DFT-r2SCAN run on Bi2 S7 Sr2 in No. 74 finished: volume of the unit cell (Z = 4) = 1167 Å³
DFT-HSE06 run on Ag1 Ni1 Rh1 Ru1 in No. 35 finished: volume of the unit cell = 111.1 Å³, number of formula units Z = 2
DFT-r2SCAN run on C3 N1 Ti4 in No. 123 finished: volume of the conventional unit cell = 79.64 Å³, number of atoms in the cell = 8
r2SCAN+U run on Sr2FeTiO6 in Fm-3m finished: cell volume V = 469.2 Å³, number of formula units Z = 4
revPBE run on B2 HfRu in No. 221 finished: conventional cell volume = 34.80 Å³, number of formula units Z = 1
DFT-PBEsol run on K1 O6 Sc1 Zr2 in No. 44 finished: cell volume V (20 atoms) = 255.8 Å³, volume per atom = 12.79 Å³
DFT-r2SCAN run on In2C in P-3m1 finished: unit cell volume (3 atoms) = 53.37 Å³, volume per atom = 17.79 Å³
DFT-r2SCAN run on Co1 Mn3 Si4 in No. 146 finished: unit-cell volume (hexagonal axes) = 275.8 Å³, number of formula units Z = 3
optB88-vdW run on tetragonal BiOCl finished: cell volume V (6 atoms) = 114.5 Å³
DFT (LDA) run on Fe1 Ni3 V2 in No. 123 finished: conventional cell volume = 64.77 Å³, number of formula units Z = 1
r2SCAN+rVV10 run on Ba2 O6 Sr1 Te1 in No. 148 finished: unit cell volume (hexagonal axes, 30 atoms) = 471.6 Å³, volume per atom = 15.72 Å³
DFT-PBE run on Pt3 Sb1 in No. 139 finished: volume of the conventional unit cell (Z = 4) = 275.3 Å³